Computed values

- aluminum orthoarsenate (AlAsO4) (space group P3_121, No. 152), Si-on-Al substitution (SiAl), under the most favorable growth conditions for the defect: r2SCAN with HSE06 band edges energy of formation for net charge +1 with the electron chemical potential at the VBM -2.61 eV, energy of formation for net charge -1 with the electron chemical potential at the VBM 7.54 eV
- SnSrZn (space group P6_3/mmc, No. 194): HSE06 + spin-orbit coupling undoped conductivity σ divided by scattering time τ at 300 K 16 ×10¹⁸ per Ω m s, undoped conductivity σ divided by scattering time τ at 600 K 21 ×10¹⁸ per Ω m s, undoped conductivity σ divided by scattering time τ at 900 K 27 ×10¹⁸ per Ω m s
- AgAlSeTe (space group Cc, No. 9): r2SCAN+rVV10 shifted to the HSE06 gap theoretical absorption onset energy minus bandgap 0.23 eV, direct absorption onset at α = 10 μm⁻¹ 3.28 eV, absorption coefficient at 589 nm from direct transitions 0.00 per μm, photovoltaic efficiency limit of a 0.5 μm film from direct optical transitions 15.1 %
- C6H10CuLi2O11 (space group P-1): r2SCAN+rVV10 average Bader charge of Li 0.91 e, average Bader charge of Cu 1.27 e, average Bader charge of H 0.42 e, average Bader charge of C 1.14 e, average Bader charge of O -1.28 e